Computed values

Crystal & Space group & Method & Result \\
\hline
MgZn$_3$O$_4$ & R3m, no. 160 & SevenNet-l3i5 (machine-learned potential) & unit cell volume (hexagonal axes) 296.5 Å³; number of formula units Z 3; volume per atom 12.35 Å³ \\
Nb$_6$GaPb & Pm$\bar{3}$, no. 200 & AM05 & unit cell volume 142.9 Å³; number of formula units Z 1 \\
lithium aluminum disulfide & P$\bar{4}$m2, no. 115 & GAM & volume of the unit cell 79.50 Å³; number of formula units Z 1 \\
InAlTe$_3$ & C2/m, no. 12 & vdW-DF3-opt2 & volume of the unit cell (Z = 4) 676.2 Å³; volume per atom 33.81 Å³ \\
CdTiGa$_2$ & P4/mmm, no. 123 & hybrid DFT (HSE06) & conventional cell volume (4 atoms) 67.06 Å³ \\
RbY$_2$H$_7$ & P$\bar{3}$m1, no. 164 & DFT (PBE) & unit cell volume 116.2 Å³; number of atoms in the cell 10 \\
YB & Cmcm, no. 63 & SevenNet-l3i5 (machine-learned potential) & volume of the conventional unit cell (8 atoms) 144.3 Å³; volume per atom 18.04 Å³ \\
Al$_3$PSb$_2$ & I$\bar{4}$m2, no. 119 & DFT (PBE) & conventional cell volume (12 atoms) 320.7 Å³ \\